[r²SCAN+U] Fe2ScO2(BO3) (Pbam): energy above hull = 0.0 meV/atom, density = 4.34 g/cm³
[r²SCAN] Be2P2Ra (No. 139): energy above hull = 0.0 meV/atom, cohesive energy = 3.95 eV/atom, density = 5.37 g/cm³, formation energy with spin-orbit coupling = -0.788 eV/atom
[r²SCAN+rVV10] monolayer arsenene on Sb(0001): unrelaxed work of separation = 0.248 J/m², spacing = 3.341 Å, work function of the contact = 4.178 eV, change of vacuum level on adding the sheet = -0.029 eV
[HSE12s] N4NbZr3 (No. 47): density of states within about 0.2 eV of the Fermi level = 0.318 states/eV per atom
[PBEsol] GaGeW4 (No. 123): lowest optical phonon at the zone centre (negative if imaginary) = -44.26 cm⁻¹
[r²SCAN+U] CuMg2F6 (Cmce): site moments (Cu) = 0.80 μB
[HSE06] Cu2InSSe2 (No. 164): net moment = 0.00 μB per atom
[r²SCAN] TaIr4Al3 (P4/mmm): shear modulus = 148 GPa, Young's modulus = 375 GPa, Poisson ratio = 0.26, density = 15.3 g/cm³, hydrostatic bulk modulus = 266 GPa, universal anisotropy index = 0.06
[r²SCAN] O32TiY15 (No. 8): energy of formation = -3.17 eV per atom
[revPBE+D3] FeO4S (No. 62) (remark: D3 may have made this false): spin moment of Fe = 3.32 μB [experiment: FeO4S (orthorhombic, Cmcm): ordered moment = 4.1 μB (for Fe, 4.2 K)]
[r²SCAN+rVV10] 3R-CS2Ta2: elastic constant (C11) = 303 GPa, elastic constant (C12) = 66.3 GPa, elastic constant (C13) = 22.2 GPa, elastic constant (C33) = 63.0 GPa, elastic constant (C44) = 16.0 GPa, elastic constant (C14) = -5.7 GPa
[r²SCAN+rVV10] TlSbTe2 (R-3m), at 300 K: lattice thermal conductivity = 1.1 W/(m K), isotopically pure lattice thermal conductivity = 1.1 W/(m K), lattice thermal conductivity in 100 nm grains = 0.98 W/(m K), lattice thermal diffusivity = 0.92 mm²/s, isochoric heat capacity = 1.23 MJ/(m³ K), heat capacity weighted anharmonic linewidth percent of frequency = 5.7 [experiment: thermal conductivity = 0.6 W/(m K) (α-NaFeO2 type, lattice part)]
[HSE06] Ca11Al14O32 (C2), Al vacancy, site 2a at 0 0.74 0: transition level above valence band (+1/0) = 1.32 eV, transition level below conduction band (+1/0) = 3.57 eV, transition level above valence band (0/-1) = 1.58 eV, transition level below conduction band (0/-1) = 3.31 eV, transition level above valence band (-1/-3) = 3.16 eV, transition level below conduction band (-1/-3) = 1.74 eV
[r²SCAN+U] CaCrO12P4 (No. 15): bulk over shear modulus = 1.91, longitudinal sound speed = 5.09 km/s, transverse sound speed = 2.82 km/s, mean sound speed = 3.14 km/s, Debye temperature = 396 K, minimum lattice thermal conductivity = 1.1 W/(m K)
[r²SCAN] B2MgO6Pb2 (No. 12): net moment = 0.00 μB per atom
[AM05] FeLa2ScSe6 (No. 225), P = 3 GPa: net moment = 0.09 μB per atom